Compound	Symmetry	System	Method	Remark	Result
ZnInYLa	F-43m	-	AM05	-	lowest optical phonon at the zone centre (negative if imaginary) 105.8 cm⁻¹
Al2GaN3	Cc	-	DFT (r2SCAN)	signs depend on the cell's orientation	electrons' part of the Pockels coefficient (r33) 0.32 pm/V; electrons' part of the Pockels coefficient (r11) -0.23 pm/V; electrons' part of the Pockels coefficient (r23) -0.17 pm/V
Na3Fe(NH3)(CN)5·7H2O	P-1	-	r2SCAN with spin–orbit coupling	-	valence spin splitting 0.00 meV; valence spin splitting coefficient α 0.00 eV Å; conduction spin splitting 0.00 meV; conduction spin splitting coefficient α 0.00 eV Å
Ni2ThP2	Pnma	-	DFT (r2SCAN)	-	permittivity at 633 nm (ε1) 3.7; permittivity at 633 nm (ε2) 13
YbRuB4	Pbam	-	DFT (r2SCAN)	-	mean Bader basin volume (Yb) 12.5 Å³; mean Bader basin volume (Ru) 13.7 Å³; mean Bader basin volume (B) 8.3 Å³
PbAg2BaCl6	R3	-	r2SCAN shifted to the HSE06 gap with spin–orbit coupling	-	refractive index at 589 nm (across c) 1.99; refractive index at 589 nm (along c) 1.92
Ag5Se2F2	C2/m	-	DFT (r2SCAN)	-	field gradient Vzz (Se) 3.85 ×10²¹ V/m²; field gradient's asymmetry (Se) 0.34; field gradient Vzz (F) 2.10 ×10²¹ V/m²; field gradient's asymmetry (F) 0.40
MnYBa3S6	R-3c	-	r2SCAN+rVV10	-	field gradient Vzz (Mn) -0.53 ×10²¹ V/m²; field gradient's asymmetry (Mn) 0.00; quadrupole coupling size (Mn) 4.23 MHz; highest NQR line (Mn) 1.27 MHz; field gradient Vzz (S) 5.66 ×10²¹ V/m²; field gradient's asymmetry (S) 0.14
ZnLiCl3	C2/m	freestanding sheet, 1 layer	r2SCAN+D4	-	cleavage energy 0.16 J/m2
KTaO3/YScO3 heterojunction, (001) orientation, at the in-plane lattice constant of SrTiO3	-	-	a dielectric-dependent hybrid with spin–orbit coupling	this method failed a lab check: barrier for electrons	electron barrier from the first layer into the second 3.102 eV
CsCN3O6	P21/c	-	DFT (r2SCAN)	-	mean Bader basin volume (Cs) 35.6 Å³; mean Bader basin volume (C) 7.0 Å³; mean Bader basin volume (N) 7.0 Å³; mean Bader basin volume (O) 16.0 Å³
CoBr2·2H2O	C2/m	-	r2SCAN+U+rVV10	-	nearest neighbours (O–H) 0.97 Å; nearest neighbours (Co–O) 2.02 Å; nearest neighbours (H–Br) 2.34 Å